First-principles data

We ran r²SCAN+rVV10 on CReY in C2/m and found that its magnetic moment is 0.00 μB per formula unit.
When KLaPt2S6 in C2/m is calculated with r2SCAN, the magnetic moment is 0.00 μB per formula unit.
We ran r²SCAN+rVV10 on Hg3ZrTe2Br6 in P-3m1 and found that its magnetic moment is 0.00 μB per formula unit.
When γ′-AlNi3 is calculated with rVV10, the magnetic moment is 0.75 μB per formula unit.
When CsSnTe2 in P-1 is calculated with r²SCAN+rVV10, the magnetic moment is 0.00 μB per formula unit.
We ran LDA on AlTe4V in P2/m and found that its magnetic moment is 0.28 μB per formula unit.
When LiO6VWY in P42/n is calculated with r²SCAN+U, the magnetic moment is 0.00 μB per formula unit.
When GdMn2Si2 in I4/mmm is calculated with PBEsol+SOC (remark: another spin order may be lower), the magnetic moment is 10.30 μB per formula unit.
When K2SSe3ZnZr in Cm is calculated with r²SCAN+rVV10, the magnetic moment is 0.00 μB per formula unit.
We ran r2SCAN on Mg2Zn3 in Cmce and found that its magnetic moment is 0.00 μB per formula unit.
When Dy3TiBi5 in Pnma is calculated with r²SCAN+rVV10 (remark: 4f moments left out), the magnetic moment is 0.00 μB per formula unit.
When Ti4SiB in P4/nbm is calculated with r2SCAN, the magnetic moment is 0.00 μB per formula unit.
We ran r²SCAN+rVV10 on Zn3Sb2P4 in P2 and found that its magnetic moment is 0.00 μB per formula unit.
We ran BLYP on CoFeSn4 in I422 (remark: other calculations of this phase find no net moment) and found that its magnetic moment is 2.11 μB per formula unit.
We ran r2SCAN on ErPt6Ga in P4/mmm (remark: 4f moments left out) and found that its magnetic moment is 0.00 μB per formula unit.
We ran r2SCAN on Gd8O32RhTa7 in C2 (remark: the magnetic order is undecided) and found that its magnetic moment is 26.00 μB per formula unit.
When InMnPt2 in I4/mmm is calculated with r2SCAN, the magnetic moment is 4.42 μB per formula unit.
When MoO6Zr2 in C2/m is calculated with LDA (remark: other calculations of this phase find no net moment), the magnetic moment is 1.90 μB per formula unit.
When TiMoPt2 in Pmma is calculated with r2SCAN, the magnetic moment is 0.00 μB per formula unit.
We ran WC on Ge3Mn2NiPd3 in Amm2 (remark: another spin order may be lower) and found that its magnetic moment is 6.76 μB per formula unit.
We ran r²SCAN+rVV10 on Ag2CdSiS4 in Pc and found that its magnetic moment is 0.00 μB per formula unit.
We ran PBE on MgMnO3 in Pnma and found that its magnetic moment is 0.00 μB per formula unit.
We ran r2SCAN on BaInNdO4 in P21/c (remark: 4f moments left out) and found that its magnetic moment is 0.00 μB per formula unit.
When Co11LiO17 in R3m is calculated with PBE+U (remark: another spin order may be lower), the magnetic moment is 5.92 μB per formula unit.
We ran r²SCAN+U+rVV10 on CdCl5FeTl in C2/c and found that its magnetic moment is 0.00 μB per formula unit.
We ran r2SCAN on MoN2 in P63/mmc and found that its magnetic moment is 0.00 μB per formula unit.
When CdFe2S4 in P-3m1 is calculated with r²SCAN+rVV10, the magnetic moment is 0.00 μB per formula unit.
When Mo3NiB3 in Cmcm is calculated with r2SCAN, the magnetic moment is 0.00 μB per formula unit.
When Au2C2Ta2V in R-3m is calculated with r2SCAN, the magnetic moment is 0.00 μB per formula unit.
We ran r²SCAN+rVV10 on Ru3P4 in Pmn21 and found that its magnetic moment is 0.08 μB per formula unit.
When TmNi3As2 in C2/m is calculated with r²SCAN+rVV10 (remark: 4f moments left out), the magnetic moment is 0.00 μB per formula unit.
When O8RbV4 in Cm is calculated with r2SCAN (remark: another spin order may be lower), the magnetic moment is 5.00 μB per formula unit.